Computed values

Ba2ZnSi2O7 (C2/c); r2SCAN's bands fitted to HSE06's (with spin-orbit coupling); band-gap energy of the bands employed, from HSE06 with spin-orbit coupling (SOC): 5.91 eV
ordered Ba₀.₂₅Ca₀.₇₅Se (R3̄m), temperature: 300, bands: hse06, carriers: holes, doping: 19; r2SCAN's bands fitted to HSE06's (with spin-orbit coupling); band-gap energy of the bands employed, from HSE06 with spin-orbit coupling (SOC): 2.54 eV
WFeGe (F-43m), temperature: 900, bands: hse06, carriers: holes, doping: 19; r2SCAN's bands fitted to HSE06's (with spin-orbit coupling); band-gap energy of the bands employed, from HSE06 with spin-orbit coupling (SOC): 0.82 eV